Computed values

1. Ba5I3Te3 in #12: r²SCAN conventional cell volume 1035 Å³, number of atoms in the cell 22
2. Cs4Li4SeTe3 in #107: PBEsol unit-cell volume 777.7 Å³, number of formula units Z 2
3. Br2Cl4MoRb2 in #139: PBEsol unit cell volume 513.3 Å³, number of atoms in the cell 18, volume per atom 28.52 Å³
4. MoV in #221: MS2 cell volume 28.54 Å³, number of atoms in the cell 2, volume per atom 14.27 Å³